Simulation summary

compound & method & remark & Pockels coefficient (r21) [pm/V] & Pockels coefficient (r42) [pm/V] & Pockels coefficient (r13) [pm/V] & Pockels coefficient (r51) [pm/V] \\
\hline
alpha-Zn3(BO3)(PO4) & DFT-r2SCAN & signs depend on the cell's orientation & 0.32 & 0.25 & -0.08 & 0.04 \\